Computed values

Q: What does r²SCAN+rVV10 with HSE06 band edges give for Al on Mg's site in BaMg2P2 (P-3m1) (in the growth that favours it most)?
A: The formation energy with the Fermi level at midgap is -0.38 eV.

Task: estimate the r²SCAN+rVV10 with HSE06 band edges result for Tl vacancy in TlRe3Se4Cl2 (P-1) (in the growth that favours it most) (remark: further charges may be stable).
Answer: formation energy with the Fermi level at midgap -0.12 eV

Q: What does r²SCAN with HSE06 band edges give for H_i in YPS (Pnma) (Δμ at the growth limit of lowest defect ΔH_f)?
A: The formation energy with the Fermi level at midgap is 1.12 eV.

Task: estimate the r²SCAN+rVV10 with HSE06 band edges result for F on Se's site in tetradymite-type Sb2Te2Se (R-3m) (in the growth that favours it most) (remark: further charges may be stable).
Answer: formation energy with the Fermi level at midgap 0.96 eV

Q: What does r²SCAN with HSE06 band edges give for Cu on Zn's site in CuZn2AlS4 (I-42m) (in the growth that favours it most) (remark: further charges may be stable)?
A: The formation energy with the Fermi level at midgap is -0.26 eV.

Task: estimate the r²SCAN with HSE06 band edges result for Va_Ba in barium hafnium oxide (Ba3Hf2O7) (I4/mmm) (Wyckoff position 4e (0, 0, 0.19), at the chemical potential limit most favorable to the defect).
Answer: formation energy with the Fermi level at midgap 0.58 eV

Q: What does r²SCAN with HSE06 band edges give for Li vacancy in LiCuCO3 (P21/c) (in the growth that favours it most) (remark: further charges may be stable)?
A: The formation energy with the Fermi level at midgap is -0.77 eV.

Task: estimate the r²SCAN with HSE06 band edges result for P_Si in Ba3Ca2Si2N6 (C2/c) (Δμ at the growth limit of lowest defect ΔH_f) (remark: further charges may be stable).
Answer: formation energy with the Fermi level at midgap -0.33 eV

Task: estimate the r²SCAN with HSE06 band edges result for F on S's site in Cu2MgTiS4 (I-42m) (in the growth that favours it most) (remark: further charges may be stable).
Answer: formation energy with the Fermi level at midgap 1.52 eV

Q: What does r²SCAN with HSE06 band edges give for Mg_Al in α-ZnAl2S4 (Δμ at the growth limit of lowest defect ΔH_f) (remark: further charges may be stable)?
A: The formation energy with the Fermi level at midgap is 0.24 eV.

Task: estimate the r²SCAN+rVV10 with HSE06 band edges result for Tm_Hg in magnesium mercury selenide (Mg2HgSe3) (Cc) (Δμ at the growth limit of lowest defect ΔH_f).
Answer: formation energy with the Fermi level at midgap 0.83 eV

Task: estimate the r²SCAN+rVV10 with HSE06 band edges result for Va_C in C10H8Dy2N4O14S (C2/c) (Wyckoff site 8f, x = 0.08, y = 0.48, z = 0.09, chemical potentials fixed by the decomposition phases).
Answer: formation energy with the Fermi level at midgap 1.66 eV